Simulation summary

compound  symmetry  functional  frequency of the lowest Γ-point optical mode (negative values denote imaginary frequencies) [cm⁻¹]
Heusler NbRu2Ga  Fm-3m  HISS  209.3